First-principles data

Task: estimate the DFT (r2SCAN) result for orthorhombic HfCo5B2 [Immm].
Answer: interband ε2 (3 eV) 16 and interband ε2 (5 eV) 8.1

Task: estimate the DFT (r2SCAN) result for orthorhombic Pt3Ag7 [Amm2].
Answer: interband ε2 (3 eV) 9.9 and interband ε2 (5 eV) 4.4

Q: What does DFT (r2SCAN) give for tetragonal LaIrGa5 [P4/mmm]?
A: The interband ε2 (3 eV) is 15 and the interband ε2 (5 eV) is 8.7.

Q: What does DFT (r2SCAN) give for BaIn6Ge2 [P4/mmm]?
A: The interband ε2 (3 eV) is 12 and the interband ε2 (5 eV) is 2.6.

Q: What does DFT (r2SCAN) give for monoclinic Y2Cu2Ga [C2/c]?
A: The interband ε2 (0.5 eV) is 76, the interband ε2 (0.75 eV) is 59, the interband ε2 (1 eV) is 52, the interband ε2 (1.25 eV) is 36, the interband ε2 (1.5 eV) is 25 and the interband ε2 (2 eV) is 15.

Q: What does r2SCAN+rVV10 give for Sn6TeSe2S3 [C2/m]?
A: The interband ε2 (3 eV) is 19 and the interband ε2 (5 eV) is 6.7.

Task: estimate the DFT (r2SCAN) result for triclinic Ag3Zn2Al3 [P-1].
Answer: interband ε2 (3 eV) 11 and interband ε2 (5 eV) 3.1

Q: What does DFT (r2SCAN) give for Sc5GeS4 [I4/m]?
A: The interband ε2 (0.5 eV) is 24, the interband ε2 (0.75 eV) is 6.4, the interband ε2 (1 eV) is 3.0, the interband ε2 (1.25 eV) is 2.0, the interband ε2 (1.5 eV) is 2.3 and the interband ε2 (2 eV) is 5.9.

Q: What does DFT (r2SCAN) give for orthorhombic YRhGa [Pnma]?
A: The interband ε2 (3 eV) is 15 and the interband ε2 (5 eV) is 7.3.

Q: What does DFT (r2SCAN) give for tetragonal CaRhAl4Si2 [P4/mmm]?
A: The interband ε2 (3 eV) is 19 and the interband ε2 (5 eV) is 9.1.

Task: estimate the DFT (r2SCAN) result for orthorhombic LaCu3Zn2 [Cmmm].
Answer: interband ε2 (3 eV) 8.9 and interband ε2 (5 eV) 7.8

Task: estimate the DFT (r2SCAN) result for ScTa2NbC4 [P2/m].
Answer: interband ε2 (0.5 eV) 58, interband ε2 (0.75 eV) 19, interband ε2 (1 eV) 11, interband ε2 (1.25 eV) 8.9, interband ε2 (1.5 eV) 7.3 and interband ε2 (2 eV) 6.9

Q: What does DFT (r2SCAN) give for orthorhombic CaCoSi3 [Cmmm]?
A: The interband ε2 (3 eV) is 13 and the interband ε2 (5 eV) is 9.6.

Task: estimate the DFT (r2SCAN) result for orthorhombic La2Rh5Ga4 [Fmmm].
Answer: interband ε2 (3 eV) 10 and interband ε2 (5 eV) 7.0

Task: estimate the DFT (r2SCAN) result for Mg3ZnGa2 [Ibam].
Answer: interband ε2 (3 eV) 13 and interband ε2 (5 eV) 2.4

Task: estimate the DFT (r2SCAN) result for tetragonal Ti2Ni9Ge [P4/mmm].
Answer: interband ε2 (3 eV) 18 and interband ε2 (5 eV) 7.5

Q: What does DFT (r2SCAN) give for Fe2NiPt [Pmmm]?
A: The interband ε2 (0.5 eV) is 46, the interband ε2 (0.75 eV) is 23, the interband ε2 (1 eV) is 16, the interband ε2 (1.25 eV) is 19, the interband ε2 (1.5 eV) is 24 and the interband ε2 (2 eV) is 31.

Task: estimate the DFT (r2SCAN) result for hexagonal Zr6SnBi2 [P-62m].
Answer: interband ε2 (0.5 eV) 38, interband ε2 (0.75 eV) 40, interband ε2 (1 eV) 34, interband ε2 (1.25 eV) 36, interband ε2 (1.5 eV) 37 and interband ε2 (2 eV) 17

Q: What does DFT (r2SCAN) give for Sr3Ag2O5 [Immm]?
A: The interband ε2 (3 eV) is 1.5 and the interband ε2 (5 eV) is 2.3.

Task: estimate the DFT (r2SCAN) result for monoclinic Sr2AuIn [P21/m].
Answer: interband ε2 (3 eV) 3.6 and interband ε2 (5 eV) 5.3

Q: What does DFT (r2SCAN) give for Ti3Ni4P4 [Pm]?
A: The interband ε2 (3 eV) is 14 and the interband ε2 (5 eV) is 8.5.

Q: What does DFT (r2SCAN) give for NaAmS2 [R-3m]?
A: The interband ε2 (0.5 eV) is 4.0, the interband ε2 (0.75 eV) is 5.6, the interband ε2 (1 eV) is 1.1, the interband ε2 (1.25 eV) is 0.78, the interband ε2 (1.5 eV) is 0.21 and the interband ε2 (2 eV) is 1.2.

Task: estimate the DFT (r2SCAN) result for Sc2CoPd [Fm-3m].
Answer: interband ε2 (0.5 eV) 38, interband ε2 (0.75 eV) 20, interband ε2 (1 eV) 28, interband ε2 (1.25 eV) 30, interband ε2 (1.5 eV) 24 and interband ε2 (2 eV) 13

Q: What does DFT (r2SCAN) give for hexagonal Ca3Sn [P63/mmc]?
A: The interband ε2 (3 eV) is 9.0 and the interband ε2 (5 eV) is 5.3.

Q: What does DFT (r2SCAN) give for ZrPd9Te2 [P4/mmm]?
A: The interband ε2 (0.5 eV) is 85, the interband ε2 (0.75 eV) is 48, the interband ε2 (1 eV) is 31, the interband ε2 (1.25 eV) is 18, the interband ε2 (1.5 eV) is 17 and the interband ε2 (2 eV) is 24.

Q: What does DFT (r2SCAN) give for tetragonal TiW [P4/nmm]?
A: The interband ε2 (3 eV) is 18 and the interband ε2 (5 eV) is 17.

Task: estimate the DFT (r2SCAN) result for hexagonal MgNi2Si [P63/mmc].
Answer: interband ε2 (3 eV) 8.0 and interband ε2 (5 eV) 5.6

Task: estimate the DFT (r2SCAN) result for orthorhombic Ni4GaP [Pmc21].
Answer: interband ε2 (0.5 eV) 40, interband ε2 (0.75 eV) 39, interband ε2 (1 eV) 41, interband ε2 (1.25 eV) 35, interband ε2 (1.5 eV) 26 and interband ε2 (2 eV) 22

Q: What does DFT (r2SCAN) give for rhombohedral Ni2Te3 [R-3c]?
A: The interband ε2 (0.5 eV) is 91, the interband ε2 (0.75 eV) is 45, the interband ε2 (1 eV) is 31, the interband ε2 (1.25 eV) is 29, the interband ε2 (1.5 eV) is 25 and the interband ε2 (2 eV) is 19.

Q: What does DFT (r2SCAN) give for orthorhombic CaAu5Ge2 [Immm]?
A: The interband ε2 (0.5 eV) is 48, the interband ε2 (0.75 eV) is 40, the interband ε2 (1 eV) is 39, the interband ε2 (1.25 eV) is 26, the interband ε2 (1.5 eV) is 20 and the interband ε2 (2 eV) is 19.

Q: What does DFT (r2SCAN) give for AgS2 [P2/c]?
A: The interband ε2 (0.5 eV) is 36, the interband ε2 (0.75 eV) is 33, the interband ε2 (1 eV) is 22, the interband ε2 (1.25 eV) is 16, the interband ε2 (1.5 eV) is 12 and the interband ε2 (2 eV) is 2.8.

Task: estimate the r2SCAN+rVV10 result for monoclinic NiNSe [P21/c].
Answer: interband ε2 (0.5 eV) 27, interband ε2 (0.75 eV) 22, interband ε2 (1 eV) 21, interband ε2 (1.25 eV) 18, interband ε2 (1.5 eV) 17 and interband ε2 (2 eV) 10